H12CuSnN2O6 (P-1) / PBEsol+D3 (remark: other calculations of this phase find no net moment) / total spin moment per formula unit: 1.00 μB
Ti6Si2B (P-62m) / r2SCAN / net magnetic moment: 0.00 μB per formula unit
CrS (P63/mmc) / LDA+SOC (remark: not the ground state) / total spin moment: 2.05 μB/formula unit
KLiSe3 (Cmc21) / r²SCAN+rVV10 / magnetic moment: 0.00 μB per formula unit
La2PtH3O2 (C2/m) / r2SCAN / net magnetic moment: 0.00 μB per formula unit
inverse Heusler Fe2CoSi / PBE+D3 / magnetic moment per formula unit: 4.9 μB
Ni7Au2 (P-62m) / WC (remark: another spin order may be lower) / total spin moment per formula unit: 4.16 μB
Sc3GaAl3 (Imm2) / r2SCAN / net magnetic moment per formula unit: 0.99 μB
Mn2PtNi5 (P4/mmm) / PBEsol (remark: another spin order may be lower) / magnetic moment: 9.38 μB/formula unit
Rh2SbTe2 (R3m) / r²SCAN+rVV10 / net moment: 0.00 μB per formula unit
Rb2CdSiTe4 (I-42m) / r²SCAN+rVV10 / total magnetic moment per formula unit: 0.00 μB
Mn4Ge (I4/m) / r2SCAN / net moment per formula unit: 0.00 μB
Ba2BiMnSe5 (Cmc21) / r²SCAN+rVV10 / magnetic moment: 4.00 μB per formula unit
Cs2HfF6 (P-3m1) / r2SCAN / total magnetic moment: 0.00 μB/formula unit
CaLaCuFeO6 (Pc) / r2SCAN / magnetic moment: 2.0 μB per formula unit
BiCu7Sc6O14 (R-3) / r2SCAN / total spin moment: 0.00 μB/formula unit
K3Ni2SbO6 (P6322) / r²SCAN+U / total magnetic moment: 0.00 μB per formula unit
MnSiB (P21/m) / r2SCAN (remark: the magnetic order is undecided) / net magnetic moment: 0.00 μB per formula unit
Zr2TaSi (P42/n) / r2SCAN / magnetic moment per formula unit: 0.00 μB
Li4TiS4 (I222) / r²SCAN+rVV10 / magnetic moment per formula unit: 0.00 μB
NaNp2F8 (C2/m) / r2SCAN / total magnetic moment: 7.00 μB per formula unit
SnAs2S2 (R-3m) / rev-vdW-DF2 / net magnetic moment: 0.00 μB/formula unit
Ge4O3S5 (P2) / r2SCAN / magnetic moment: 0.00 μB/formula unit
CrCoSn2 (P2/m) / PBEsol (remark: another spin order may be lower) / magnetic moment: 2.36 μB per formula unit